DFT results

Calculations on Cs6Ag2O [P6_3mc, hexagonal] with r2SCAN meta-GGA yield a number of electrons per f.u. not assigned to any atom of 0.03.